Calculations on TaRh₂In in Fm3̄m, cubic with MACE-MPA-0 (machine-learned potential) yield a wavenumber of the lowest-lying optical phonon at the Brillouin zone centre (negative if imaginary) of 104.6 1/cm.
Calculations on CsBaF₃ in R3c, rhombohedral (constrained to the FrBaF₃ lattice) with PET-MAD-S 1.6 (machine-learned potential) yield a wavenumber of the lowest-lying optical phonon at the Brillouin zone centre (negative if imaginary) of 43.62 1/cm.
With DFT (r2SCAN), we obtain for SiSe₂ (silicon(IV) selenide) in I4̄2d, tetragonal ((001)-plane biaxial strain: +1.2%) a wavenumber of the lowest-lying optical phonon at the Brillouin zone centre (negative if imaginary) of 70.55 1/cm, a lattice thermal conductivity at 300 K, averaged over x, y and z of 6.869 W m⁻¹ K⁻¹, a phonon thermal conductivity perpendicular to the c-axis at 300 K of 6.498 W m⁻¹ K⁻¹, a c-axis κ_lat at 300 K of 7.613 W m⁻¹ K⁻¹ and an average κ_L at 300 K (isotopically pure) of 7.205 W m⁻¹ K⁻¹.
With DFT (PBEsol), we obtain for In₃AlNAs₃ in Cm, monoclinic a wavenumber of the lowest-lying optical phonon at the Brillouin zone centre (negative if imaginary) of 38.08 1/cm.
With rVV10, we obtain for In₂Ga₂SSe₃ in Pm, monoclinic ((001)-plane biaxial strain: -2%) a wavenumber of the lowest-lying optical phonon at the Brillouin zone centre (negative if imaginary) of 45.42 1/cm.
Calculations on YNiAs in P6₃/mmc, hexagonal with MACE-MPA-0 (machine-learned potential) yield a wavenumber of the lowest-lying optical phonon at the Brillouin zone centre (negative if imaginary) of 85.39 1/cm.
With rVV10, we obtain for Sn₂Sb₂Te₅ in P3̄m1, trigonal a wavenumber of the lowest-lying optical phonon at the Brillouin zone centre (negative if imaginary) of 26.65 1/cm.
Calculations on Fe3Ga2Al in P4/mmm with BEEF-vdW yield a wavenumber of the lowest-lying optical phonon at the Brillouin zone centre (negative if imaginary) of 136.1 1/cm.
Calculations on Ag₂ZnBr₄ in I4̄, tetragonal with HISS+SOC yield a wavenumber of the lowest-lying optical phonon at the Brillouin zone centre (negative if imaginary) of 28.67 1/cm.
With hybrid DFT (HSE06), we obtain for Sc₂C (discandium carbide) in P3̄m1, trigonal (biaxially strained by +1% in the (0001) plane, cell otherwise fixed) a wavenumber of the lowest-lying optical phonon at the Brillouin zone centre (negative if imaginary) of 200.9 1/cm.
With PET-MAD-S 1.6 (machine-learned potential), we obtain for Ag₂ZnGeSeTe₃ in Cm, monoclinic a wavenumber of the lowest-lying optical phonon at the Brillouin zone centre (negative if imaginary) of 40.91 1/cm.
With hybrid DFT (HSE06), we obtain for 15R-SiC in R3m (+1.6% biaxial strain in the (11-20) plane, other dimensions held) a wavenumber of the lowest-lying optical phonon at the Brillouin zone centre (negative if imaginary) of 168.0 1/cm.
Calculations on CsTlTiF₆ in P312, trigonal with DFT (r2SCAN) yield a wavenumber of the lowest-lying optical phonon at the Brillouin zone centre (negative if imaginary) of -46.23 1/cm, a ⟨ε_∞⟩ of 2.268 and a direction-averaged n(0) of 1.506.
With r2SCAN+rVV10, we obtain for HfSTe in P6₃mc, hexagonal a wavenumber of the lowest-lying optical phonon at the Brillouin zone centre (negative if imaginary) of 18.01 1/cm.
Calculations on Mg4HgZnTe6 in P3m1 (on the lattice of Cd4HgZnTe6) with hybrid DFT (HSE06) yield a wavenumber of the lowest-lying optical phonon at the Brillouin zone centre (negative if imaginary) of 19.82 1/cm.
With DFT (PBEsol), we obtain for BiO2 in C2/c (-0.8% uniaxial strain along [100]) a wavenumber of the lowest-lying optical phonon at the Brillouin zone centre (negative if imaginary) of 52.54 1/cm.